Simulation summary

With r2SCAN, we obtain for ScRhIrZn intermetallic (F$\bar{4}$3m, No. 216) a color coordinate L* of 78, an a* coordinate in CIELAB color space of -3, a b* coordinate in CIELAB colour space of 10 and a CIELAB chroma C* of 11.